First-principles data

According to r²SCAN, Cs<sub>3</sub>HgCl<sub>5</sub> (I4/mcm, #140) has a net moment of 0.00 μB/formula unit.

At the r²SCAN level, Mn<sub>2</sub>Pd<sub>4</sub>AlSn (P4/mmm, #123) (remark: the magnetic order is undecided) shows a net moment of 0.00 μB/formula unit.

According to LDA (VWN), Ca<sub>2</sub>RuAlO<sub>6</sub> (Fm-3m, #225) (remark: not the ground state) has a net moment of 0.95 μB/formula unit.

According to r²SCAN, LaPd<sub>3</sub> (P6<sub>3</sub>/mmc, #194) has a net moment of 0.00 μB/formula unit.

At the r²SCAN level, Co<sub>2</sub>Ga (Cmcm, #63) shows a net moment of 3.04 μB/formula unit.

According to r²SCAN, InNb<sub>3</sub>O<sub>6</sub> (P2<sub>1</sub>/c, #14) has a net moment of 0.00 μB/formula unit.

At the PBEsol+SOC level, Sr<sub>2</sub>FeWO<sub>6</sub> (strontium iron tungstate) (Fm-3m, #225) (remark: another spin order may be lower) shows a net moment of 4.00 μB/formula unit.

At the DFT-LDA level, Ru2CeSi2 (I4/mmm) shows a net moment of 0.00 μB/formula unit.

At the r2SCAN+rVV10 level, Pt5Th4Ba (Cmcm) shows a net moment of 0.00 μB/formula unit.

At the r²SCAN level, Rb<sub>3</sub>LuNb<sub>2</sub>O<sub>8</sub> (P-3m1, #164) shows a net moment of 0.00 μB/formula unit.

According to r²SCAN, CoFe<sub>2</sub>V<sub>2</sub>O<sub>8</sub> (Cmce, #64) (remark: another spin order may be lower) has a net moment of 11.00 μB/formula unit.

At the r²SCAN level, ZnSn<sub>2</sub>Br<sub>6</sub> (Cm, #8) shows a net moment of 0.00 μB/formula unit.

According to r2SCAN+rVV10, KNa2MgP (P4/nmm) has a net moment of 0.00 μB/formula unit.

According to r²SCAN, KBaSnNb<sub>3</sub>O<sub>9</sub> (P3m1, #156) has a net moment of 0.00 μB/formula unit.

According to r²SCAN, CoNbO<sub>4</sub> (C2/m, #12) has a net moment of 0.01 μB/formula unit.

According to r²SCAN, Co<sub>6</sub>PdPt (P-6m2, #187) has a net moment of 12.0 μB/formula unit.